According to r2SCAN meta-GGA, Pd$_{2}$AuSi$_{4}$ (R-3m, rhombohedral) has a states at Fermi level with spin-orbit coupling of 0.26 per eV per atom.

At the r2SCAN meta-GGA level, WRhPt (Imm2) shows a states at Fermi level with spin-orbit coupling of 0.55 per eV per atom and a cohesive energy with spin-orbit coupling of 6.29 eV/atom.